DFT results

| compound | symmetry | system | method | theoretical electronic band gap [eV] |
|---|---|---|---|---|
| Rb2Sr(SeO3)2 | R-3m, #166 | - | HSE06 | 5.70 |
| In2GaP3 | I-4m2, #119 | -0.75% isotropic strain within the (001) plane | PBEsol | 0.79 |